H as an interstitial at the interface of SiO2 on Si(001), graded model, 1.69×10¹⁴ per cm²; DFT-HSE06 (remark: another sort of site lies lower; a lone dopant may differ; an idealized interface; this method failed its lab check); segregation energy relative to bulk silicon -0.56 eV; electron potential energy step due to the dopant, SiO₂ side minus Si side -0.28 eV
interfacial Sb occupying the As site at the Pt(001)/GaAs(001) contact, 0.78·10¹⁴ at./cm²; DFT-r2SCAN (remark: an idealized interface; this method failed its lab check on Si and Ge); dopant energy at the interface relative to that in bulk GaAs -0.21 eV; change in the conduction-band Schottky barrier with dopant segregation (doped − undoped) 0.08 eV